Calculated properties

## FeNi4 [I4/m, no. 87]
MS0 results
net moment per formula unit: 5.92 μB

## Fe2MnPt3Ni2 [Pmmm, no. 47]
DFT-PBE results
remark: another spin order may be lower
magnetic moment per formula unit: 11.99 μB

## Fe2SBr2 [P21/m, no. 11]
r2SCAN+rVV10 results
total magnetic moment: 0.00 μB per formula unit

## MgLa2FeO6 [C2/m, no. 12]
DFT-PBEsol results
remark: other calculations of this phase find no net moment
total magnetization per formula unit: 2.0 Bohr magnetons

## TlCu2ZrF8 [C2/m, no. 12]
DFT (r2SCAN) results
magnetic moment: 1.00 μB/formula unit

## Sr2ScRuO6 [R-3, no. 148]
AM05 results
remark: another spin order may be lower
total magnetization per formula unit: 2.84 Bohr magnetons

## BaSr2NiO4 [C2/c]
LDA+U results
remark: another spin order may be lower
magnetic moment: 2.0 μB/formula unit

## NiAlSi [F-43m, no. 216]
DFT (r2SCAN) results
net magnetic moment: 0.00 μB/formula unit

## BaCuSi2As3 [P-62m, no. 189]
DFT (r2SCAN) results
magnetic moment: 0.00 μB/formula unit

## C15 ZrV2 [Fd-3m, no. 227]
DFT (r2SCAN) results
remark: the magnetic order is undecided
total magnetic moment: 0.00 μB per formula unit

## TiCo5Ni4 [P4/mmm]
DFT-PBEsol results
remark: another spin order may be lower
total magnetic moment: 8.95 μB/formula unit

## CuVO3 [C2/c]
r2SCAN+U results
magnetic moment: 0.00 μB per formula unit